Calculated properties

Ca5Sm2Rh [R-3m] by DFT-PBEsol => volume of the unit cell (hexagonal axes, 24 atoms) 877.9 Å³, volume per atom 36.58 Å³
Cd2HgS2Se [P3m1] by DFT-PBE => volume of the unit cell 165.7 Å³, number of formula units Z 1, volume per atom 27.61 Å³